First-principles data

Compound; Symmetry; System; Theory; Remark; Result
cubic Mg-Pd-Al compound MgPd2Al; Fm-3m, No. 225; -; r2SCAN meta-GGA; -; "average Bader volume per Mg atom 5.1 Å^3; average Bader volume per Pd atom 22.9 Å^3; average Bader volume per Al atom 8.3 Å^3"
ScTlSe2O8; P-3m1; -; DFT (PBEsol); -; average volume per atom 17 Å³/atom
tetragonal HgCuAgSiSe4; I-4, No. 82; -; r2SCAN meta-GGA; -; "crystallographic density Dx 6.18 g cm⁻³; signed distance to the hull of all other phases (positive above) 8 meV atom⁻¹; cohesive energy of the solid 3.08 eV per atom"
orthorhombic platinum niobium germanide (Pt2NbGe); Pmma, No. 51; -; r2SCAN meta-GGA; -; heat of formation -0.6 eV per atom
tetragonal manganese cobalt platinum nitride (Mn2CoPtN); P4/mmm, No. 123; -; r2SCAN meta-GGA; -; "nitrogen 2p occupation number per atom 4.4; occupied N 2p band centre relative to EF -6.19 eV"
rhombohedral Ba-Ir-Cu compound BaIr2Cu; R3m, No. 160; -; r2SCAN meta-GGA; -; "avg. Bader charge (Ba) 1.33 e; avg. Bader charge (Ir) -0.66 e; avg. Bader charge (Cu) -0.01 e"
Ru5Ir6Co; Immm; -; DFT (PBEsol); -; minimum optical phonon frequency ω_min at the Γ point (imaginary modes negative) 123.7 cm-1
monoclinic scandium cobalt germanide (ScCo3Ge2); C2/m, No. 12; -; HSE06 hybrid DFT; -; calculated band gap 0.0 eV
tetragonal Sc-Fe-Rh compound ScFeRh2; P4/mmm, No. 123; -; r2SCAN meta-GGA; -; "avg. Bader charge (Sc) 1.58 e; avg. Bader charge (Fe) 0.55 e; avg. Bader charge (Rh) -1.06 e"
rhombohedral indium zirconium telluride (InZr4Te8); R-3m, No. 166; -; r2SCAN+rVV10; -; (ρλ)_max (worst transport axis) 218 ×10⁻¹⁶ Ω m²
LaMg3Sb3; R-3; -; r2SCAN+rVV10 shifted to the HSE06 gap; -; "calculated optical absorption onset relative to Eg 0.64 eV; E_onset (direct absorption, α = 10/μm) 2.00 eV; direct contribution to the absorption coefficient at 589 nm 18 per μm; ideal solar cell efficiency for a 0.5 μm thick absorber with direct absorption only 15.4 %"
orthorhombic erbium nickel carbide (Er4Ni13C4); Cmmm, No. 65; -; r2SCAN meta-GGA; -; "energy width ΔE of the hyperbolic window 0.00 eV; mean interband ε″ (800–2500 nm) 38"
zinc-blende InP; F-43m; interstitial Cu; r2SCAN+rVV10 with HSE06 band edges; -; "charge-state transition level (0/+) referenced to the VBM 1.41 eV; charge-state transition level (0/+) under the CBM 0.01 eV"
Pbca HfO2(010) on R-3m NaN3(01-12); -; -; r2SCAN+rVV10 with HSE06 band edges; -; "VBM of HfO2 relative to NaN3 -0.79 eV; CBM of HfO2 relative to NaN3 -0.01 eV"
monoclinic C2HO2Cl3; P2_1/c, No. 14; -; r2SCAN+rVV10; -; "chlorine 3p occupation number per atom 5.0; centroid of the occupied Cl 3p PDOS (E_VBM = 0) -1.68 eV"
monoclinic magnesium ruthenium oxide (MgRuO4); P2/c, No. 13; -; r2SCAN meta-GGA; -; net magnetization 0.0 μB per atom
orthorhombic barium bismuth indium sulfide (Ba2BiInS5); Cmc2_1, No. 36; vacancy on the bismuth sublattice, under the most favorable growth conditions for the defect; r2SCAN+rVV10 with HSE06 band edges; further charges may be stable; defect formation enthalpy with the Fermi energy at midgap 1.48 eV
amorphous Fe61P20Si19; -; -; r2SCAN meta-GGA; a learned potential made the glass; "dens. 6.434 g cm⁻³; average number of nearest neighbors per atom 11.2; average bond length 2.526 Å; ΔEf -0.133 eV per atom"
orthorhombic Cu-Zn-Al compound Cu3Zn2Al; Cmmm, No. 65; -; r2SCAN meta-GGA; -; "interband contribution to ε2 at 3 eV 16; interband contribution to ε2 at 5 eV 5.2"
trigonal sodium mercury neptunium chloride (NaHgNpCl6); P312, No. 149; -; r2SCAN+rVV10; -; "valence band effective density of states Nv at 300 K 5.3e+20 cm^-3; separation of the two highest valence bands in the VBM spin channel 1.12 eV; energy distance to the opposite-spin VBM 2.47 eV"
monoclinic C8H8B2F4; P2_1/c, No. 14; -; r2SCAN+rVV10; -; "hole effective mass mh* at 20° to the [101] axis 2.9 m_0; hole effective mass along b 3.9 m_0"
tetragonal lanthanum aluminum silicide (La2AlSi2); P4/mbm, No. 127; -; r2SCAN meta-GGA; -; "wavelength of the reflectance dip 400 nm; dip reflectance 51 %"
triclinic Ce3CI5; P-1, No. 2; -; r2SCAN+U; -; "avg. Bader charge (Ce) 1.61 e; avg. Bader charge (C) -1.41 e; avg. Bader charge (I) -0.68 e"
monoclinic niobium iridium sulfide (Nb2IrS6); C2/m, No. 12; -; r2SCAN+rVV10; metallic, and in good metals electrons carry most of the heat; "bulk modulus divided by modulus of rigidity 1.73; longitudinal wave speed cL 3.89 km s⁻¹; transverse elastic wave velocity vt 2.23 km s⁻¹; vm 2.47 km s⁻¹; characteristic Debye temperature Θ 273 K; κ_min 0.64 W/(m·K)"
tetragonal tantalum niobium germanide (TaNb4Ge3); I4/mcm, No. 140; -; r2SCAN meta-GGA; -; bulk modulus K 194 GPa
tetragonal Ta-Cu-Ga compound Ta4CuGa; I422, No. 97; -; PET-OMat-S (machine-learned potential); -; minimum optical phonon frequency ω_min at the Γ point (imaginary modes negative) 76.01 cm-1
YNiPdSn; F-43m; -; r2SCAN meta-GGA; -; average volume per atom 18 Å³/atom
triclinic C38H20F12N4O4Pd2; P-1, No. 2; -; r2SCAN+rVV10; -; "energy above hull (E_hull) 314 meV atom⁻¹; cohesive energy of the solid 5.27 eV per atom; crystallographic density Dx 2.06 g cm⁻³"
rhombohedral ZnMgSeS; R3m, No. 160; vacancy on the sulfur sublattice, under the most favorable growth conditions for the defect; r2SCAN with HSE06 band edges; further charges may be stable; "formation energy at the VBM for charge state +2 -0.37 eV; formation energy at the VBM for charge state +1 1.09 eV; formation energy at the VBM for charge state 0 2.22 eV; formation energy at the VBM for charge state -1 5.38 eV; formation energy at the VBM for charge state -2 9.11 eV"
monoclinic iron aluminum silicide (Fe8Al2Si); C2/m, No. 12; (1 1 2) face, top layer Fe8Al2Si, then Fe8Al2Si; r2SCAN meta-GGA; -; magnetic moment within the atomic spheres of the uppermost Fe atoms 2.83 Bohr magnetons
monoclinic CaAsP; Pm, No. 6; calculated at 300 K; r2SCAN meta-GGA; -; "lattice thermal conductivity κL 4.2 W/(m·K); phonon thermal conductivity of the isotopically pure crystal 4.3 W/(m·K); lattice contribution to the thermal conductivity with 100 nm grains 2.9 W/(m·K); thermal diffusivity α (lattice only) 2.4 mm²/s; isochoric heat capacity per unit volume 1.76 MJ/(m³ K); heat-capacity-weighted anharmonic phonon linewidth as a percentage of frequency 1.7"
Nb3CrRu2; Cmmm; -; r2SCAN meta-GGA; -; mean interband ε″ (800–2500 nm) 47